crystal & symmetry & method & remark & result & lab value \\
\hline
Rb$_{2}$Si$_{4}$O$_{9}$ & P-1 & r2SCAN & - & shear modulus 18 GPa; Young's modulus 44 GPa & Rb2Si4O9 (amorphous): shear modulus = 18.2 GPa \\
La4Cd2TlIn & R-3m & r2SCAN & - & states at the Fermi level per eV per atom of its element (La 5d) 0.76; states at the Fermi level per eV per atom of its element (La 4f) 0.068; states at the Fermi level per eV per atom of its element (Cd 4d) 0.006; states at the Fermi level per eV per atom of its element (Tl 6s) 0.031; states at the Fermi level per eV per atom of its element (Tl 6p) 0.14; states at the Fermi level per eV per atom of its element (In 5s) 0.035 & - \\
Tl3Bi3PuS8 & R-3m & r2SCAN+rVV10 & - & field gradient Vzz (Tl) -7.62 ×10²¹ V/m²; field gradient's asymmetry (Tl) 0.13; field gradient Vzz (Bi) 5.31 ×10²¹ V/m²; field gradient's asymmetry (Bi) 0.94; quadrupole coupling size (Bi) 54.2 MHz; highest NQR line (Bi) 8.34 MHz & - \\
Ce$_{5}$AgSn$_{3}$ & P6$_{3}$/mcm & r2SCAN+rVV10 & - & magnetic moment 0.78 μB/atom & - \\
La3Mg4Zn4 & Immm & r2SCAN & - & mean Bader basin volume (La) 26.7 Å³; mean Bader basin volume (Mg) 9.4 Å³; mean Bader basin volume (Zn) 36.8 Å³ & - \\
K2MnSnI6 & R-3 & r2SCAN+U+rVV10 & - & nearest neighbours (Mn–I) 2.91 Å; nearest neighbours (Sn–I) 3.15 Å; nearest neighbours (K–I) 3.46 Å & - \\
Mg$_{5}$AgAu$_{3}$ & P6$_{3}$/mcm & r2SCAN & - & states at the Fermi level per eV per atom of its element (Ag 4d) 0.022; states at the Fermi level per eV per atom of its element (Au 5d) 0.032 & - \\
Sr3InP & C2/m & r2SCAN+rVV10 & metallic, and in good metals electrons carry most of the heat & bulk over shear modulus 2.11; longitudinal sound speed 3.14 km/s; transverse sound speed 1.69 km/s; mean sound speed 1.89 km/s; Debye temperature 169 K; minimum lattice thermal conductivity 0.33 W/(m K) & - \\